Computed values

1. TiTa5W6 (Immm, no. 71): r2SCAN meta-GGA (remark: metallic, and in good metals electrons carry most of the heat) Pugh's ductility index (B/G) 3.50, longitudinal wave speed c_L 4.47 km s⁻¹, shear wave velocity 2.03 km s⁻¹, average elastic wave velocity v_m 2.29 km s⁻¹, Debye characteristic temperature 267 K, minimum lattice thermal conductivity κ_min 0.73 W/m-K
2. K2FeC4O4 (Fddd, no. 70): r2SCAN meta-GGA Pugh's ductility index (B/G) 2.97, longitudinal wave speed c_L 3.88 km s⁻¹, shear wave velocity 1.87 km s⁻¹, average elastic wave velocity v_m 2.10 km s⁻¹, Debye characteristic temperature 245 K, minimum lattice thermal conductivity κ_min 0.65 W/m-K
3. Sc3NbCo4 (I4/mmm, no. 139): r2SCAN meta-GGA (remark: metallic, and in good metals electrons carry most of the heat) Pugh's ductility index (B/G) 1.67, longitudinal wave speed c_L 5.96 km s⁻¹, shear wave velocity 3.44 km s⁻¹, average elastic wave velocity v_m 3.81 km s⁻¹, Debye characteristic temperature 458 K, minimum lattice thermal conductivity κ_min 1.2 W/m-K
4. Y8PdTe4Se3 (R-3m, no. 166): r2SCAN+rVV10 (remark: metallic, and in good metals electrons carry most of the heat) Pugh's ductility index (B/G) 1.80, longitudinal wave speed c_L 4.41 km s⁻¹, shear wave velocity 2.49 km s⁻¹, average elastic wave velocity v_m 2.77 km s⁻¹, Debye characteristic temperature 276 K, minimum lattice thermal conductivity κ_min 0.59 W/m-K